Calculated properties

- lead cadmium selenide (Pb3CdSe4) (Amm2, No. 38), at 1 GPa: M08-SO (remark: doubtful) extinction coefficient at 589 nm 0.000
- beta-MoSi2 (P6222): r2SCAN (remark: doubtful: two programs disagree under PBEsol) extinction coefficient at 589 nm 2.633